Formula	Symmetry	Method	Result
monoclinic In<sub>6</sub>S<sub>2</sub>Se<sub>3</sub>Te	Cm, #8	rVV10	unit cell volume 737.1 Å³; number of formula units Z 2; volume per atom 30.71 Å³
tetragonal HSbSr<sub>2</sub>	P4/nmm, #129	r2SCAN+rVV10	unit cell volume 214.6 Å³; number of formula units Z 2; volume per atom 26.82 Å³
tetragonal CdTe<sub>2</sub>Zn	P-4m2, #115	PET-MAD-S 1.6 (machine-learned potential)	unit cell volume 126.8 Å³; number of formula units Z 1; volume per atom 31.71 Å³
trigonal GaO<sub>3</sub>Si	P-31m, #162	PBEsol+D3(BJ)	unit cell volume 113.9 Å³; number of atoms in the cell 10
Bi2Pd	Fm-3m	OFR2	unit cell volume 307.9 Å³; number of formula units Z 4; volume per atom 25.66 Å³
hexagonal AuHfZn<sub>4</sub>	P6/mmm, #191	DFT-PBEsol	unit cell volume 92.36 Å³; number of formula units Z 1
hexagonal InZr<sub>2</sub>	P6<sub>3</sub>/mmc, #194	vdW-DF3-opt1	unit cell volume (6 atoms) 130.4 Å³; volume per atom 21.73 Å³
NaAlMo2O8	P-3m1	mBEEF	unit cell volume (12 atoms) 167.8 Å³
Hf5Si3	I4/mcm	DFT-PBEsol	unit cell volume 571.8 Å³; number of formula units Z 4
triclinic AlLiS<sub>4</sub>Sn<sub>2</sub>	P-1, #2	HSE06+D3	unit cell volume 343.4 Å³; number of atoms in the cell 16
rhombohedral C<sub>4</sub>O<sub>3</sub>Zr<sub>8</sub>	R-3m, #166	DFT-r2SCAN	unit cell volume (hexagonal axes) 607.0 Å³; number of formula units Z 3
CsCl-type MgY	-	r2SCAN0	unit cell volume 55.88 Å³; number of atoms in the cell 2
monoclinic hafnia	-	revPBE+D3	unit cell volume (12 atoms) 139.6 Å³
A15 GeV<sub>3</sub>	-	DFT-PBEsol	unit cell volume (8 atoms) 104.2 Å³
FeAg	R-3m	DFT-PBE	unit cell volume (hexagonal axes, Z = 3) 90.78 Å³
tetragonal Ag<sub>2</sub>AuCu	P4/mmm, #123	EAM (force field)	unit cell volume (Z = 1) 63.22 Å³; volume per atom 15.81 Å³